Calculated properties

TiW$_{5}$Al$_{2}$ (P$\bar{4}$m2) by SevenNet-l3i5 (machine-learned potential) -> volume of the unit cell (Z = 1) 125.7 Å³, volume per atom 15.71 Å³
Y$_{3}$ScO$_{6}$ (R3) by DFT (r2SCAN) -> volume of the unit cell (hexagonal axes, Z = 3) 412.5 Å³